Compound, Symmetry, System, Functional, Remark, Effective mass of electrons [mₑ]
Ba4Cu12Rb6Se13, "Im-3, No. 204", -, r2SCAN+rVV10, -, 0.22
BaSn2O3, C2, -, r²SCAN, -, 0.98
Ag2Cr2MgO8, "Amm2, No. 38", -, r²SCAN, -, 2.90
MgSSe2Zn2, "Cmc21, No. 36", -, r²SCAN, -, 0.18
BrCa4ClP2, "P2/m, No. 10", -, WC, doubtful, 0.47
Cd2HgSTe3Zn, "Pmm2, No. 25", -, r2SCAN+D3(BJ)+SOC, -, 0.07
BiK3O6Zn2, "C2/m, No. 12", -, r²SCAN, -, 0.47
GeMgO4Zn2, "I-42m, No. 121", -, PBEsol, -, 0.81
Al2CaN6Si2Sr, "P1, No. 1", -, r²SCAN, -, 1.80
C8H18N2Te4, "C2/m, No. 12", -, revTPSS, -, 1.32
F4MnSr, "I41/a, No. 88", -, r2SCAN+U, -, 0.55
(C4H8O2S2)(C4H6O4), "P-1, No. 2", -, r2SCAN+rVV10, -, 2.80
C9H13Ga, "P-1, No. 2", -, r2SCAN+rVV10, -, 3.10
F7Lu2Tl, "Cmmm, No. 65", -, r²SCAN, -, 1.00
Ge2InO7Sc, "C2, No. 5", on the lattice of YScGe2O7, MS1, -, 0.37
RbLaS2, R-3m, -, WC, -, 0.68
cadmium cyanamide, "R-3m, No. 166", -, PBEsol, -, 0.70
CrS2, R3m, -, r2SCAN+D3(BJ), -, 1.24
Ba4NaO12Pu3, "C2/m, No. 12", -, r²SCAN, -, 26.00
Mg2PbSe2SnTe2, "P3m1, No. 156", "-3% biaxial strain in the (0001) plane, other dimensions held", LDA, doubtful, 0.40
BeLi2SiTe4, "P1, No. 1", +1.5% biaxial strain in the (001) plane, HSE06, -, 0.55
Cu4(NH3)(CN2)2, "P63mc, No. 186", -, r²SCAN, -, 1.30
C4H4CdN6S4, "C2/c, No. 15", -, r2SCAN+rVV10, -, 2.30
CaMnF6, C2/m, -, r2SCAN+U, -, 5.70
C14H13Cl2NO3, "P-1, No. 2", -, r2SCAN+rVV10, -, 15.00
Bi2CaCdCs2, "P-4m2, No. 115", -, r²SCAN, -, 0.11
Se5Te, "C2, No. 5", -, TASK, -, 0.12
Ge2InSe, "P3m1, No. 156", carriers: electrons, "HSE06 with spin-orbit coupling where it matters, over all directions", -, 0.08
Mg2Pb10SSe6Te5, "I4mm, No. 107", -, N12, doubtful: the gap is so narrow that the bands may be inverted, 0.14
GeNO2Sc, "I212121, No. 24", -, HSE06, -, 0.52
tungsten ditelluride, "P-6m2, No. 187", "nanosheet, 3 layers", r2SCAN+rVV10, -, 0.30
BaPd(NO2)4·H2O, "P21/c, No. 14", -, r²SCAN, -, 9.20